Simulation summary

Crystal  Symmetry  Method  Result
Co₂LaGd₂  #148  PBE+U  unit-cell volume (hexagonal axes, 45 atoms) 1049 Å³; volume per atom 23.32 Å³
HgLu₂O₄  #164  r²SCAN  unit cell volume 104.9 Å³; number of formula units Z 1
YScN₂  #156  PET-MAD-S 1.6 (machine-learned potential)  unit cell volume 61.59 Å³; number of atoms in the cell 4
TaLuO₄  #36  HSE06  volume of the conventional unit cell 314.2 Å³; number of atoms in the cell 24
TlScPo₂  #166  r2SCAN+rVV10  unit cell volume (hexagonal axes) 399.0 Å³; number of formula units Z 3; volume per atom 33.25 Å³
CuNa₃I₄  #215  GGA-PBEsol  unit-cell volume 308.9 Å³; number of atoms in the cell 8
Pt₃Co₂Fe  #65  r²SCAN  volume of the unit cell 163.1 Å³; number of atoms in the cell 12
CdPd₂Dy₂  #127  PET-OMat-S (machine-learned potential)  cell volume V (10 atoms) 222.6 Å³
ordered Rb₁.₅K₀.₅S  #115  WC  conventional cell volume 221.3 Å³; number of atoms in the cell 6; volume per atom 36.88 Å³
SrGeN2  P4/nmm  PET-MAD-S 1.6 (machine-learned potential)  volume of the unit cell 111.1 Å³; number of atoms in the cell 8; volume per atom 13.89 Å³
YRbCs₂F₆  #225  r²SCAN  volume of the conventional unit cell (40 atoms) 899.2 Å³
Pt₃AgO₆  #65  r²SCAN  conventional cell volume (20 atoms) 234.0 Å³
Hg₂CsI₅  #146  r2SCAN+rVV10  unit cell volume (hexagonal axes) 1040 Å³; number of atoms in the cell 24; volume per atom 43.33 Å³
MgPb₄Se₅  #79  PET-MAD-S 1.6 (machine-learned potential)  unit cell volume 560.7 Å³; number of atoms in the cell 20; volume per atom 28.03 Å³
InBN₂  #115  PET-MAD-S 1.6 (machine-learned potential)  unit cell volume (Z = 1) 39.78 Å³; volume per atom 9.944 Å³
Cu2ZnGeS2Se2  Fmm2  GGA-PBEsol  cell volume (32 atoms) 632.7 Å³
Al₆Ag₂As₃PTe₄  #42  PET-OMat-S (machine-learned potential)  cell volume 1719 Å³; number of formula units Z 4; volume per atom 26.86 Å³
TaLuS₄  #10  HSE06+D3  volume of the conventional unit cell (6 atoms) 137.6 Å³; volume per atom 22.93 Å³
Fe₅V₁₂B₂  #65  GGA-PBEsol  unit cell volume (Z = 2) 427.9 Å³; volume per atom 11.26 Å³
beta-ZrNCl  -  r2SCAN+D4  volume of the unit cell (hexagonal axes, Z = 6) 315.7 Å³
AgGaSn2  P4/mmm  SCAN+rVV10  unit cell volume (Z = 1) 87.60 Å³
Sn₂ZrTe₆  #162  LDA  volume of the unit cell 272.2 Å³; number of formula units Z 1; volume per atom 30.24 Å³
TaSi  #198  rMS-RPBEl  cell volume V 126.0 Å³; number of atoms in the cell 8; volume per atom 15.75 Å³
PdPtI4  P21  HSE06+D3  cell volume V (12 atoms) 365.6 Å³